First-principles data

cubic KAuGa (P2$_{1}$3)
functional: r2SCAN
total spin moment: 0.00 μB/formula unit

cubic NbNi$_{2}$Zn (Fm$\bar{3}$m)
functional: revTPSS
total magnetic moment per formula unit: 0.00 μB

RuO2 (I41/amd)
functional: r2SCAN
magnetic moment: 0.00 μB/formula unit

tetragonal AgFeI$_{4}$ (I$\bar{4}$)
functional: HSE06
remark: not the ground state
magnetic moment per formula unit: 5.00 μB

trigonal Sb$_{2}$Te$_{2}$S (P$\bar{3}$m1)
functional: r²SCAN+D4
magnetic moment per formula unit: 0.00 μB

trigonal NaMgUCl$_{6}$ (P$\bar{3}$1c)
functional: r²SCAN+U
net magnetic moment: 3.00 μB per formula unit

monoclinic Li$_{4}$Bi$_{2}$WO$_{10}$ (Pc)
functional: r²SCAN+U
total magnetic moment: 0.00 μB/formula unit

orthorhombic CeNiC$_{2}$ (Amm2)
functional: PBE+D3
remark: in its own antiferromagnetic order
net magnetic moment: 0.00 μB per formula unit

TmAg4Zn (Cmc21, orthorhombic)
functional: r2SCAN
remark: 4f moments left out
magnetic moment: 0.00 μB/formula unit

strontium pyroantimonate weberite
functional: r2SCAN
net magnetic moment: 0.00 μB per formula unit

NaB6 (Pm-3m)
functional: r2SCAN
total magnetic moment: 0.00 μB per formula unit

rhombohedral YFe$_{3}$ (R$\bar{3}$m)
functional: r2SCAN
total magnetic moment: 6.47 μB/formula unit

orthorhombic Be$_{3}$As$_{2}$ (beryllium arsenide) (Pmma)
functional: r2SCAN
magnetic moment per formula unit: 0.00 μB

ZnCoCr4O8 (F-43m)
functional: r²SCAN+U
net moment per formula unit: 3.00 μB

half-Heusler LiMgBi (F-43m)
functional: PBE
magnetic moment: 0.00 μB/formula unit

C15 Laves phase CeIr$_{2}$
functional: PBEsol
total magnetic moment: 0.00 μB per formula unit

LaMn2PbO6 (R32)
functional: r2SCAN
remark: another spin order may be lower
total magnetic moment: 7.0 μB/formula unit

triclinic La$_{2}$VTe$_{5}$ (P$\bar{1}$)
functional: r²SCAN+rVV10
total magnetic moment per formula unit: 0.01 μB

Co3WN5 (Cm)
functional: r2SCAN
magnetic moment per formula unit: 0.00 μB

rhombohedral ThFeCo$_{3}$Sn$_{3}$Sb$_{9}$ (R3)
functional: r²SCAN+rVV10
total magnetic moment: 0.00 μB/formula unit

Cr3BO6 (Pnma)
functional: r²SCAN+U
net magnetic moment: 0.00 μB per formula unit

Y4N2S3 (C2/m)
functional: r2SCAN
magnetic moment per formula unit: 0.00 μB

Mg11Al6Ti6O32 (R32)
functional: HSE06
net magnetic moment: 0.00 μB per formula unit

AgMgF4 (Cc)
functional: r2SCAN
net magnetic moment: 0.00 μB per formula unit